DFT results

Tl2ReO2F4 [C2/m] by r²SCAN+rVV10 => E_hull 28 meV per atom, cohesive energy of the solid 4.44 eV/atom, mass per unit volume 8.17 g/cm3, formation energy with SOC -1.954 eV/atom
Ba₅Bi₂O₉(O₂) [C2, monoclinic] by r2SCAN => E_hull 5 meV per atom, cohesive energy of the solid 4.69 eV/atom, mass per unit volume 6.84 g/cm3, formation energy with SOC -2.088 eV/atom
Ni₅Ga [C2/m, monoclinic] by r²SCAN + SOC => magnetic hardness parameter κ 2.03, theoretical limit of the magnetic energy product (BH)_max 36 kJ/m³, total spin magnetisation (μ₀M_spin) 0.42 T
BaPtAgSn2 [P4/nmm] by r2SCAN => width of the hyperbolic region 0.00 eV, average interband contribution to Im(ε) in the 800–2500 nm range 26
AsSe₂ [C2/m, monoclinic] by r²SCAN + SOC (remark: The undoped crystal's own electrons and holes change the coefficient by 10 μV/K or more up to 10¹⁹ per cm³ at 900 K, and the second set's often at heavier doping and lower temperature too. Those values hang on the gap, and on giving electrons and holes the same relaxation time. r2SCAN usually makes a gap too narrow. HSE06 gives these bands a gap of 1.08 eV) => ratio of electrical conductivity to relaxation time at 600 K without doping 0.0083 ×10¹⁸ per Ω m s, ratio of electrical conductivity to relaxation time at 900 K without doping 0.16 ×10¹⁸ per Ω m s
Ba₄Pt₂ZnCuSb₄ [Imm2, orthorhombic], -3% [001] uniaxial strain, lateral dimensions fixed by PBEsol => N(E) within ~0.4 eV of EF 0.293 states/eV per atom, strain-induced change in total energy 10.13 meV per atom, uniaxial stress (+ tensile, − compressive) -3.876 GPa
SrRh₂P₂ [I4/mmm, tetragonal], (103) surface, Rh-terminated, with P beneath by r2SCAN => work function 3.93 eV
Ti₃CO [C2/c, monoclinic] by r2SCAN => shear modulus G 101 GPa, E-modulus 257 GPa